First-principles data

When Nb3 S6 W1 (space group R3, no. 146) is calculated with MN15-L, the calculated band gap is 0.0 eV. We ran HSE06 hybrid DFT on Br2 Cu1 Fr1 (space group P42/m, no. 84) and found that its calculated band gap is 3.3 eV. When Al1 Si3 W2 (space group P4mm, no. 99) is calculated with r2SCAN meta-GGA, the calculated band gap is 0.0 eV. When Ba1 O6 Pd1 Te2 (space group C2/c, no. 15) is calculated with WC, the calculated band gap is 1.7 eV.